Simulation summary

Calculations on Rb2Y2PaS6 [C2/m] with r2SCAN+rVV10 yield a magnetic moment per formula unit of 1.00 μB.